[r2SCAN] PbBi2S4 [R-3m]: calculated band gap = 1.3 eV
[HSE06] Pb3SI3Br [P21/m]: calculated band gap = 2.6 eV